First-principles data

When a Li(i) center in monoclinic hafnium iodide (HfI4) (#15) is calculated with r2SCAN+rVV10 with HSE06 band edges (remark: further charges may be stable), the emission bandwidth at 300 K for hole capture by a center of charge 0 is 0.40 eV.

When Ba vacancy in BaIn2Se4 (Fddd) (site 8b at 0.12 0.12 0.62) is calculated with r2SCAN+rVV10 with HSE06 band edges, the free-to-bound emission linewidth at 300 K (electron capture in charge state -1) is 0.34 eV.

When N on S's site in KCuS (Pnma) is calculated with r2SCAN+rVV10 with HSE06 band edges, the emission bandwidth at 300 K for hole capture by a center of charge -1 is 0.33 eV.

We ran HSE06 hybrid DFT on a V(Al) center in kyanite (Al2O5Si) (2i Wyckoff site with reduced coordinates (0.04, 0.32, 0.3)) and found that its free-to-bound emission linewidth at 300 K (electron capture in charge state -2) is 0.85 eV.

When a Cr(Ga) center in tetragonal silver indium gallium sulfide (Ag2InGaS4) (#82) is calculated with r2SCAN with HSE06 band edges (remark: further charges may be stable), the free-to-bound emission linewidth at 300 K (electron capture in charge state +1) is 0.34 eV.

We ran r2SCAN with HSE06 band edges on a V(S) center in cubic ordered Mg0.25Zn0.75S (#215) and found that its free-to-bound emission linewidth at 300 K (electron capture in charge state +1) is 0.60 eV.

We ran HSE06 hybrid DFT on a Ni(Ba) center in rhombohedral BaO3Ti and found that its free-to-bound emission linewidth at 300 K (electron capture in charge state +1) is 0.81 eV.

When a C(N) center in chalcopyrite Ga0.5Al0.5N is calculated with r2SCAN with HSE06 band edges, the free-to-bound emission linewidth at 300 K (electron capture in charge state 0) is 0.54 eV.

We ran r2SCAN+rVV10 with HSE06 band edges on O vacancy in SeO2 (P42/mbc) (site 8h at 0.06 0.83 0) (remark: further charges may be stable; The perfect crystal gains by a distortion that a defect or a carrier set off in another calculation, so it is probably unstable at 0 K, and these numbers are for the undistorted form) and found that its free-to-bound emission linewidth at 300 K (electron capture in charge state +1) is 0.59 eV.

When a Rh(Al) center in α-Al2O3 (#167) is calculated with DD-RSH-CAM (remark: further charges may be stable), the emission bandwidth at 300 K for hole capture by a center of charge -1 is 0.90 eV.

We ran r2SCAN with HSE06 band edges on interstitial H in Ba2WO3F4 (Cc) and found that its emission bandwidth at 300 K for hole capture by a center of charge 0 is 0.78 eV.

When N on O's site in BaBPO5 (P3221) (site 6c at 0.14 0.32 0.96) is calculated with r2SCAN with HSE06 band edges, the free-to-bound emission linewidth at 300 K (electron capture in charge state 0) is 0.86 eV.

We ran r2SCAN with HSE06 band edges on a Co(Mg) center in monoclinic magnesium cadmium oxide (Mg5CdO6) (#12) (site 2a: 0 0 0) and found that its free-to-bound emission linewidth at 300 K (electron capture in charge state +2) is 0.60 eV.

We ran r2SCAN with HSE06 band edges on a V(Sr) center in tetragonal AlBaFO4Sr2 (#140) (remark: further charges may be stable) and found that its free-to-bound emission linewidth at 300 K (electron capture in charge state -1) is 0.71 eV.

When a K(Ba) center in double perovskite Ba2O6SbY is calculated with r2SCAN with HSE06 band edges (remark: further charges may be stable), the free-to-bound emission linewidth at 300 K (electron capture in charge state 0) is 0.62 eV.

When a N(S) center in tetragonal copper indium aluminum sulfide (Cu2InAlS4) (#121) is calculated with r2SCAN with HSE06 band edges (remark: further charges may be stable), the free-to-bound emission linewidth at 300 K (electron capture in charge state 0) is 0.24 eV.

We ran r2SCAN+rVV10 with HSE06 band edges on a Ho substitutional on Na in elpasolite Cs2NaErCl6 and found that its emission bandwidth at 300 K for hole capture by a center of charge +1 is 0.46 eV.

We ran r2SCAN with HSE06 band edges on a N(O) center in rhombohedral ordered Ga0.5Al1.5O3 (#148) (Wyck. 18f, x/a = 0.01, y/b = 0.71, z/c = 0.37) (remark: further charges may be stable) and found that its free-to-bound emission linewidth at 300 K (electron capture in charge state 0) is 0.78 eV.

We ran r2SCAN+rVV10 with HSE06 band edges on a P(In) center in ZB InP and found that its emission bandwidth at 300 K for hole capture by a center of charge +1 is 0.30 eV.

We ran r2SCAN with HSE06 band edges on F on O's site in beta-MgMoO4 (C2/m) (site 8j at 0.14 0.36 0.61) (remark: further charges may be stable) and found that its emission bandwidth at 300 K for hole capture by a center of charge 0 is 0.70 eV.

When a vanadium dopant on a magnesium site in trigonal magnesium indium selenide (Mg2In2Se5) (#164) is calculated with r2SCAN+rVV10 with HSE06 band edges, the emission bandwidth at 300 K for hole capture by a center of charge 0 is 0.31 eV.

We ran HSE06 hybrid DFT on a Mg(Al) center in monoclinic AlGaO3 (remark: further charges may be stable) and found that its free-to-bound emission linewidth at 300 K (electron capture in charge state 0) is 0.75 eV.

When a N(O) center in α-quartz O2Si is calculated with r2SCAN with HSE06 band edges, the free-to-bound emission linewidth at 300 K (electron capture in charge state 0) is 0.85 eV.

We ran r2SCAN with HSE06 band edges on Ta on Al's site in Al7BN8 (Cm) (site 4b at 0.34 0.24 0.17) and found that its emission bandwidth at 300 K for hole capture by a center of charge +1 is 0.70 eV.